Calculated properties

compound, symmetry, functional, Ga–Ga nearest-neighbor distance [Å], closest Ti–Ga contact distance [Å]
orthorhombic Ti5Ga6, Immm, r²SCAN, 2.53, 2.63